{"compound": "CdAl2O4", "space_group": "P21/m", "method": "DFT (r2SCAN)", "unit-cell volume (14 atoms) [Å³]": 143.2}
{"compound": "TiZn2", "space_group": "P-62m", "method": "DFT (r2SCAN)", "cell volume [Å³]": 132.9, "number of formula units Z": 3, "volume per atom [Å³]": 14.77}